Calculated properties

wolframite-type FeWO4 | DFT (PBEsol) (remark: other calculations of this phase find no net moment) | total spin moment 4.00 μB/formula unit
Hf2Te (C2/m) | r²SCAN+rVV10 | total magnetic moment 0.00 μB per formula unit
rhombohedral Hf2Zn3Al intermetallic (R-3m, #166) | DFT (r2SCAN) (remark: the magnetic order is undecided) | net moment per formula unit 0.00 μB
orthorhombic YTi2O5F (Pnma, #62) | hybrid DFT (HSE06) | net magnetic moment 0.00 μB/formula unit
Lu2Sc2Te3Se2S2 (P-1) | r²SCANh | magnetic moment 0.00 μB/formula unit
CrMg2AuN (P4/mmm) | DFT (LDA) (remark: not the ground state) | net magnetic moment 2.33 μB/formula unit
CuNb10N12 (P-31m) | DFT (r2SCAN) (remark: the magnetic order is undecided) | total spin moment per formula unit 1.43 μB
Rb2Te5 (C2/m) | r²SCAN+rVV10 | magnetic moment 0.00 μB per formula unit
rhombohedral iridium telluride (Ir3Te4) (R-3m, #166) | rev-vdW-DF2 | magnetic moment per formula unit 0.00 μB
rhombohedral yttrium nickel aluminum silicide (YNiAl5Si) (R3m, #160) | DFT (PBE) | magnetic moment per formula unit 0.00 μB
orthorhombic YCrO3 | r²SCAN+U+rVV10 | magnetic moment 0.00 μB per formula unit
Fe2Mo (P63/mmc) | DFT (PBEsol) (remark: doubtful) | total spin moment 1.23 μB/formula unit
Ni2TiSn (Fm-3m) | LAK | net magnetic moment 0.00 μB per formula unit
tetragonal CaVO2H (P4/mmm, #123) | GAM | magnetic moment 0.00 μB/formula unit
trigonal mercury iron plutonium oxide (HgFePuO6) (P-31c, #163) | r²SCAN+U | net moment 6.00 μB/formula unit
rhombohedral gadolinium yttrium arsenide (GdYAs2) (R-3m, #166) | DFT (PBEsol) | net moment per formula unit 6.96 μB
rhombohedral Ni2HfGeO6 (R3, #146) | r²SCAN+U | total spin moment 0.00 μB/formula unit
orthorhombic lanthanum nickel selenide (La2NiSe4) (Fmmm, #69) | hybrid DFT (HSE06) | net moment per formula unit 0.00 μB
tetragonal Hf4Zr3GeO16 (P-42m, #111) | hybrid DFT (HSE06) | magnetic moment 0.00 μB/formula unit
trigonal Ge3Te2Se (P3m1, #156) | r²SCAN+D4 | total spin moment 0.00 μB/formula unit
tetragonal LaAuAl3 intermetallic (I4mm, #107) | DFT (PBE) | magnetic moment 0.00 μB per formula unit
tetragonal ReGa3 intermetallic (P42/mnm, #136) | DFT (r2SCAN) | magnetic moment per formula unit 0.00 μB
trigonal lead osmium oxide (PbOs2O6) (P-31m, #162) | DFT (r2SCAN) | total magnetic moment per formula unit 0.00 μB
monoclinic PdCo3Ni3AgIn4 (Pm, #6) | DFT (PBE) (remark: another spin order may be lower) | total spin moment 4.32 μB per formula unit